Calculated properties

mercury(II) iodide nitrate(013) (Pnma), terminated by half a plane of I over half a plane of O, half a plane of O, half a plane of N, half a plane of O, half a plane of Hg, half a plane of Hg, half a plane of O, half a plane of N, half a plane of O, half a plane of O, half a plane of I and I
functional: r²SCAN+rVV10
energy of occupied surface states above the valence band maximum: 0.54 eV
azimuthally averaged tensile surface stress: -0.1 N/m

protactinium tetrachloride(101) (I41/amd), terminated by Cl over Cl and 2 Cl
functional: r²SCAN+rVV10
energy of occupied surface states above the valence band maximum: 0.23 eV
E_CBM − ESS (lowest unoccupied surface state): 0.14 eV
azimuthally averaged tensile surface stress: 0.3 N/m

tetragonal LaOCl (P4/nmm), (103) surface, ending in Cl over LaO
functional: DFT-r2SCAN
energy of occupied surface states above the valence band maximum: 0.23 eV
azimuthally averaged tensile surface stress: 0.9 N/m

tetragonal indium sulfide(112), terminated by half a plane of InS2 over InS2 and S
functional: DFT-r2SCAN
energy of occupied surface states above the valence band maximum: 0.22 eV
azimuthally averaged tensile surface stress: 0.9 N/m

monoclinic strontium cobalt tungstate(10-1), terminated by O over O and O
functional: r²SCAN+U
energy of occupied surface states above the valence band maximum: 0.25 eV
azimuthally averaged tensile surface stress: 0.4 N/m

barium cobalt oxide (BaCo3O6) (C2/m), (001) surface, terminated by half a plane of Ba over 3 O
functional: r²SCAN+U
energy of occupied surface states above the valence band maximum: 0.14 eV
E_CBM − ESS (lowest unoccupied surface state): 0.33 eV
azimuthally averaged tensile surface stress: -0.2 N/m

Sb8Se3S9 (P-1), (01-1) surface, ending in 2 S over Se
functional: r²SCAN+rVV10
energy of occupied surface states above the valence band maximum: 0.12 eV
azimuthally averaged tensile surface stress: 0.2 N/m

CaSi2B2O8(100) (P-1), terminated by O over SiO
functional: DFT-r2SCAN
energy of occupied surface states above the valence band maximum: 0.24 eV
E_CBM − ESS (lowest unoccupied surface state): 0.20 eV
azimuthally averaged tensile surface stress: -0.4 N/m

tungsten trioxide(010) (P212121), terminated by half a plane of WO over O
functional: DFT-r2SCAN
energy of occupied surface states above the valence band maximum: 0.11 eV
azimuthally averaged tensile surface stress: 0.7 N/m

BaSc2Si3O10 (P21/m), (001) surface, ending in 2 O (out of BaO2) over Ba (out of BaO2) and Si2O2
functional: DFT-r2SCAN
energy of occupied surface states above the valence band maximum: 0.72 eV
E_CBM − ESS (lowest unoccupied surface state): 0.19 eV
azimuthally averaged tensile surface stress: 1.5 N/m

BiNiTeO6(10-12) (P-31c), terminated by 2 O over 2 O and NiTe
functional: DFT-r2SCAN
energy of occupied surface states above the valence band maximum: 0.24 eV
azimuthally averaged tensile surface stress: 1.3 N/m

barium strontium oxide (Ba2SrO3) (P-3m1), (10-12) surface, terminated by Ba2SrO3 over Ba2SrO3
functional: DFT-r2SCAN
energy of occupied surface states above the valence band maximum: 0.17 eV
azimuthally averaged tensile surface stress: 1.6 N/m

magnesium zirconate(11-20) (R3c), terminated by O over 2 O
functional: DFT-r2SCAN
energy of occupied surface states above the valence band maximum: 0.74 eV
E_CBM − ESS (lowest unoccupied surface state): 0.21 eV
azimuthally averaged tensile surface stress: 0.5 N/m

MgB7 (Imma), (110) surface, ending in half a plane of Mg over 2 B
functional: DFT-r2SCAN
energy of occupied surface states above the valence band maximum: 0.51 eV
E_CBM − ESS (lowest unoccupied surface state): 1.04 eV
azimuthally averaged tensile surface stress: 1.1 N/m

2H-cuprous ferrite(10-10) (P63/mmc), terminated by CuO2 over 2 Fe
functional: r²SCAN+U
energy of occupied surface states above the valence band maximum: 0.13 eV
azimuthally averaged tensile surface stress: 1.2 N/m

cesium cobalt oxide (Cs2CoO3) (Cmce), (001) surface, terminated by half a plane of O over Co
functional: r²SCAN+U
energy of occupied surface states above the valence band maximum: 0.27 eV
E_CBM − ESS (lowest unoccupied surface state): 0.27 eV
azimuthally averaged tensile surface stress: 0.2 N/m

alpha-magnesium pyrovanadate(10-1) (P21/c), terminated by O over O, O and MgV
functional: DFT-r2SCAN
energy of occupied surface states above the valence band maximum: 0.27 eV
azimuthally averaged tensile surface stress: 0.7 N/m

Cs4B9S9(001) (P-1), terminated by Cs over S and Cs
functional: DFT-r2SCAN
energy of occupied surface states above the valence band maximum: 0.20 eV
azimuthally averaged tensile surface stress: 0.0 N/m

gallium aluminum vanadium oxide (Ga2AlVO6) (C2/c), (100) surface, terminated by Ga over O
functional: r²SCAN+U
energy of occupied surface states above the valence band maximum: 0.98 eV
azimuthally averaged tensile surface stress: -2.6 N/m

NaNd3GeS7(10-10) (P63), terminated by S over S and Nd
functional: DFT-r2SCAN
remark: 4f levels left out
energy of occupied surface states above the valence band maximum: 0.39 eV
azimuthally averaged tensile surface stress: 0.9 N/m

Na3POS3 (Cmc21), (100) surface, ending in Na over S
functional: DFT-r2SCAN
energy of occupied surface states above the valence band maximum: 0.19 eV
azimuthally averaged tensile surface stress: 0.2 N/m

calcium lutetium oxide (CaLu2O4) (Pnma), (001) surface, terminated by O over O and Ca
functional: DFT-r2SCAN
energy of occupied surface states above the valence band maximum: 0.13 eV
E_CBM − ESS (lowest unoccupied surface state): 0.26 eV
azimuthally averaged tensile surface stress: 0.0 N/m

chalcopyrite silver aluminum sulfide(102) (I-42d), terminated by S over Ag2Al2S2
functional: DFT-r2SCAN
energy of occupied surface states above the valence band maximum: 0.62 eV
azimuthally averaged tensile surface stress: 0.3 N/m